Within r2SCAN+rVV10, Eu3InP3 in Pnma is found to have an average Eu Bader charge of 1.35 e, an average In Bader charge of 0.66 e and an average P Bader charge of -1.57 e. Within r²SCAN, orthorhombic AlNbTa6 in Cmmm, No. 65 is found to have an average Ta Bader charge of -0.01 e, an average Nb Bader charge of -0.01 e and an average Al Bader charge of 0.06 e. Mg2In2Se5 in P-3m1 was studied in r2SCAN+rVV10, where its average Mg Bader charge equals 1.68 e, its average In Bader charge equals 1.12 e and its average Se Bader charge equals -1.12 e. Within r²SCAN, orthorhombic Pd4ScLa in Cmcm, No. 63 is found to have an average La Bader charge of 1.34 e, an average Sc Bader charge of 1.65 e and an average Pd Bader charge of -0.75 e.